Computed values

monoclinic Mg2CdZn3O6 (space group #8) by MACE-MPA-0 (machine-learned potential) -> unit cell volume (Z = 2) 311.8 Å³
triclinic C5H8BrIN2OSe (space group #2) by SevenNet-l3i5+D3(BJ) (machine-learned potential) -> cell volume V 499.6 Å³, number of atoms in the cell 38
monoclinic V4CN3 (space group #10) by r²SCAN -> cell volume (Z = 1) 68.51 Å³
TiNbPtAl3 (space group Amm2) by GGA-PBEsol -> unit cell volume (Z = 2) 184.9 Å³
cubic Cs2AgBiBr6 (space group #225) by r2SCAN+D3(BJ) -> volume of the conventional unit cell (Z = 4) 1429 Å³
rhombohedral Ge2InGaTe5 (space group #160) by DFT-LDA -> unit cell volume (hexagonal axes) 719.9 Å³, number of formula units Z 3
monoclinic Cu6Sn (space group #12) by r²SCAN -> unit-cell volume 1877 Å³, number of formula units Z 20, volume per atom 13.41 Å³
trigonal Si2TiS3Se3 (space group #156) by optPBE-vdW -> volume of the unit cell (Z = 1) 189.4 Å³, volume per atom 21.04 Å³